Simulation summary

Ba2PCl(0001)/hexagonal MoTe2(0001) was studied in r²SCAN+rVV10, where its work per unit area to separate the interface into two free surfaces equals 0.201 J m⁻², its shortest interatomic distance across the interface equals 3.33 Å and its dipole-induced potential shift at the interface equals -0.213 eV. Within r²SCAN with HSE06 band edges, the point defect O(i) in K2Ge(IO3)6 (space group R-3, No. 148) is found to have a (2+/3+) triple donor level below the conduction band of 3.91 eV, a (+/2+) double donor level below the conduction band of 3.50 eV, a (0/+) donor level above the valence band of 1.56 eV and a donor ionization energy (0/+) of 2.97 eV.